BaVAsO6 (space group P-31c)
functional: LDA+U
theoretical band gap: 1.7 eV

CsCl-type europium monosulfide
functional: r²SCAN
interband ε2 (0.5 eV): 13
interband ε2 (0.75 eV): 9.7
interband ε2 (1 eV): 7.5
interband ε2 (1.25 eV): 4.9
interband ε2 (1.5 eV): 1.9
interband ε2 (2 eV): 0.68